Computed values

Si3S7 in P-1 was studied in r2SCAN+rVV10, where its energy of formation equals -0.66 eV per atom.
BaNiSbH2 in P63/mmc was studied in r2SCAN, where its energy of formation equals -0.58 eV per atom.
Within r2SCAN, Sc3ZrZn2 in P4/mmm is found to have an energy of formation of -0.26 eV per atom.
Y4AlGaSn4 in Pmmn (2/2 superlattice) was studied in r2SCAN+D3(BJ) (remark: doubtful: it includes the strain energy of another functional's geometry), where its energy of formation equals -0.70 eV per atom.
CuCr2S3Br in R-3m was studied in r2SCAN+rVV10, where its energy of formation equals -0.89 eV per atom.
Sc6CuAl5 in Cmmm was studied in r2SCAN, where its energy of formation equals -0.43 eV per atom.
VAg3Au12 in P4/mmm was studied in r2SCAN, where its energy of formation equals -0.05 eV per atom.
Within r2SCAN+rVV10, FeIn2SiSe6 in C2 is found to have an energy of formation of -0.55 eV per atom.